r2SCAN+U predicts that NaCrF4 (P21/c) has a conventional cell volume of 297.8 Å³ and a number of formula units Z of 4.

LDA gives ZnScBi (P4/nmm, no. 129) a volume of the conventional unit cell of 130.9 Å³ and a number of atoms in the cell of 6.

r2SCAN+rVV10 gives CuRu₂OI₆ (C2/m, no. 12) a volume of the conventional unit cell (Z = 8) of 2274 Å³.

r2SCAN+rVV10 gives CsLaS₂ (P6₃/mmc, no. 194) a cell volume of 257.8 Å³ and a number of atoms in the cell of 8.

LDA gives Cu₂ZnSiSeSTe₂ (Cm, no. 8) a cell volume V of 348.2 Å³, a number of atoms in the cell of 16 and a volume per atom of 21.76 Å³.

PBEsol predicts that SrRu₂As₂ (I4/mmm, no. 139) has a volume of the conventional unit cell of 190.4 Å³ and a number of formula units Z of 2.

r2SCAN gives SrP₂Se₆ (P2₁, no. 4) a unit cell volume of 511.0 Å³ and a number of atoms in the cell of 18.

r2SCAN predicts that Sc₂FeGa₄Ge₂ (I4/mmm, no. 139) has a conventional cell volume of 306.5 Å³, a number of atoms in the cell of 18 and a volume per atom of 17.03 Å³.

r2SCAN+rVV10 predicts that Au (P6₃/mmc, no. 194) has a cell volume (42 atoms) of 784.6 Å³ and a volume per atom of 18.68 Å³.

SevenNet-0 (machine-learned potential) gives Al₄SnSiO₁₀ (Amm2, no. 38) a unit cell volume (32 atoms) of 332.6 Å³.

r2SCAN gives β-CeS₂ a unit cell volume (24 atoms) of 540.2 Å³.

r2SCAN gives Ni₈SbP₂ (C2/m, no. 12) a volume of the unit cell (22 atoms) of 259.8 Å³ and a volume per atom of 11.81 Å³.